{"compound": "rhombohedral CsGeBr3", "space_group": "R3m", "method": "DFT (PBE)", "cell volume (hexagonal axes) [Å³]": 582.2, "number of formula units Z": 3}
{"compound": "rock-salt CsF", "space_group": "Fm-3m", "method": "DFT (PBEsol)", "cell volume (Z = 4) [Å³]": 211.4}
{"compound": "trigonal SiGe", "space_group": "P-3m1", "method": "PET-MAD-S 1.6 (machine-learned potential)", "cell volume [Å³]": 257.3, "number of formula units Z": 6, "volume per atom [Å³]": 21.44}
{"compound": "tetragonal Mn4Rh3Pd2Cd3", "space_group": "P4/mmm", "method": "DFT (r2SCAN)", "cell volume (Z = 1) [Å³]": 190.2}